formula; symmetry; theory; result
triclinic C2H7CmO8S; P-1; r²SCAN+rVV10; "net magnetic moment 7 μB per formula unit; spontaneous magnetization 0.46 T"
orthorhombic MnCmO3; Pnma; r²SCAN+U; "net magnetic moment 3 μB per formula unit; spontaneous magnetization 0.58 T"
BaCuCmSe3; Cmcm; r²SCAN+rVV10; net magnetic moment 0.00 μB per formula unit
BaCuCm2O5; P4/mbm; DFT-r2SCAN; net magnetic moment 0.00 μB per formula unit